Computed values

## Co2Pd2Ni [I4mm]
EAM (force field) results
unit-cell volume (10 atoms): 127.0 Å³